Calculated properties

We ran r2SCAN+rVV10 on Ni5CoTe12 in C2/m, no. 12 and found that its states at the Fermi level is 0.50 per eV per atom.
When the neutral V(Y) defect in Y3ScO6 in Ia-3, no. 206 (at the Y-rich extreme) is calculated with r²SCAN, the unrelaxed formation energy is 15.29 eV and the change of net moment is 1 μB.
When TiVW2N4 in Amm2, no. 38 is calculated with r2SCAN+SOC, the formation energy is -1.02 eV per atom.
When GaZr2MoN5 in P21/c is calculated with r²SCAN, the volume is 12.2 Å³ per atom.
When La2Ni3PdSn4 in P-4m2 is calculated with r²SCAN, the unscreened plasma energy of free electrons is 4.29 eV, the least unscreened plasma energy over polarisations is 3.72 eV, the lowest plasmon is 13.40 eV, the plasmonic quality −ε1/ε2 at 633 nm is 0.10, the sunlight absorbed by an opaque piece is 45 % and the daylight through a 10 nm film is 36 %.
We ran r2SCAN+rVV10 with HSE06 band edges on Ir(111) on an YVO4(100) substrate and found that its electron barrier is 0.86 eV.
When Mn on Zr's site in Pb3ZrTi2O9 in Pmm2 (in the growth that favours it most) is calculated with r2SCAN with HSE06 band edges (remark: further charges may be stable), the formation energy with Fermi level at valence band top (charge +1) is 0.03 eV, the formation energy with Fermi level at valence band top (charge 0) is 0.28 eV, the formation energy with Fermi level at valence band top (charge -1) is 1.96 eV and the formation energy with Fermi level at valence band top (charge -2) is 4.23 eV.
When Hf3SbS8 in R-3m, no. 166 is calculated with r2SCAN+rVV10, the plasma frequency is 1.99 eV, the rms Fermi velocity is 4.98 ×10⁵ m/s, the resistivity times mean free path is 62.5 ×10⁻¹⁶ Ω m², the lowest plasma frequency is 0.38 eV, the highest plasma frequency is 2.43 eV and the resistivity times mean free path along best axis is 42.2 ×10⁻¹⁶ Ω m².
When Li2ThTe3 in C2/m is calculated with r2SCAN+rVV10, the formation energy is -1.29 eV per atom.
When Rb2BiSbO4 in C2 is calculated with r²SCAN, the volume is 21.2 Å³ per atom.
We ran r²SCAN on FeNi3Pt4 in I4/mmm and found that its nearest neighbours (Ni–Pt) is 2.62 Å and its nearest neighbours (Fe–Pt) is 2.63 Å.
When InGaPSb in Pmm2, no. 25 (uniaxial strain ∥ [100]: +1.5%) is calculated with PBEsol+D3(BJ), the volume is 26.1 Å³ per atom.
We ran r²SCAN on CrGa in R-3m and found that its bulk modulus is 85 GPa.
When electron transport in GaZr2(PO4)3 in R-3c, no. 167 is calculated with r2SCAN + spin-orbit coupling (remark: The electrons are so heavy that they may hop rather than move in bands, which the calculation assumes), the Seebeck coefficient at 600 K (doping 1e+18 per cm³) is -797 μV/K, the Seebeck coefficient at 600 K (doping 1e+19 per cm³) is -598 μV/K, the Seebeck coefficient at 600 K (doping 1e+20 per cm³) is -400 μV/K and the Seebeck coefficient at 600 K (doping 1e+21 per cm³) is -203 μV/K.
We ran r2SCAN+rVV10 on ZnIn5S8 in F-43m, no. 216 and found that its volume is 22.4 Å³ per atom.
We ran r2SCAN+rVV10 on In3AsP2 in Cc, no. 9 and found that its formation energy is -0.35 eV per atom.